Computed values

tetragonal In2ZnPd3 (P4/mmm, tetragonal) | r2SCAN | In quadrupolar coupling constant CQ (absolute value) 19.6 MHz | highest NQR transition frequency for In 3.27 MHz
Nb2FeCoIr2Zn2 (P-4m2) | r2SCAN | EFG Vzz (Nb) -0.59 ×10²¹ V/m² | EFG asymmetry (Nb) 0.72 | Nb quadrupolar coupling constant CQ (absolute value) 4.55 MHz | highest NQR transition frequency for Nb 0.725 MHz | EFG Vzz (Fe) -0.97 ×10²¹ V/m²
orthorhombic Pt2Pb4Sb2O13 (Imm2, orthorhombic) | r2SCAN shifted to the HSE06 gap | refractive index extrapolated to infinite wavelength 2.49 | electronic contribution to the dielectric constant 6.22 | real part of the complex refractive index at 589 nm 2.71 | birefringence in the long-wavelength limit 0.057 | optical birefringence at 589 nm 0.120 | direct absorption onset at α = 1 μm⁻¹ 2.22 eV
monoclinic titanium niobate (Cm, monoclinic) | r2SCAN | energy above hull (E_hull) 8 meV per atom | cohesive energy per atom 6.76 eV per atom | mass density 4.29 g cm⁻³; vs experiment: TiNb2O7 (monoclinic, C2/m): density = 4.34 g/cm³
AlNi (R-3m) | HSE06 | lowest optical-branch frequency at the BZ center (negative for an imaginary mode) 197.4 1/cm
LaPtIn4Ga2 (P4/mmm) | SevenNet-0 (machine-learned potential) | C44 9.96 GPa | Hill-averaged Poisson ratio 0.420 | vL (polycrystal) 3.154 km/s | speed of sound (shear waves, polycrystal) 1.171 km/s | Debye temperature from elastic constants 138.1 K
trigonal MnGeTeO6 (P312, trigonal) | r2SCAN+U | O c-axis RMS displacement at 298 K 0.078 angstrom | √⟨u_⊥c²⟩ of O at 298 K 0.073 angstrom
tetragonal AgPt4Mg5 (P4/mmm, tetragonal) | r2SCAN | EFG Vzz (Ag) 4.37 ×10²¹ V/m² | EFG asymmetry (Ag) 0.00